When H2N–Si–Si–Br dimers at +1.5% strain is calculated with VASP (PBE, initial state), the N 1s shift is -0.39 eV.
We ran VASP (PBE, initial state) on the HO–Si–Si–NH2 surface dimer under −1% strain and found that its N 1s shift is 0.03 eV, its Si 2p shift of the left atom is 0.63 eV and its Si 2p shift of the right atom is 0.29 eV.
When F–Si–O–Si(CH2)(O)–NH2 surface dimer (ε = +0.1%) is calculated with VASP (PBE, half hole), the N 1s shift is 0.80 eV and the Si 2p shift of the left atom is 2.10 eV.
We ran VASP (PBE, initial state) on NC–Si(NH)–O–Si–Cl dimers at −1% strain and found that its N 1s shift is -0.46 eV, its Si 2p shift of the left atom is 0.69 eV and its Si 2p shift of the right atom is 1.01 eV.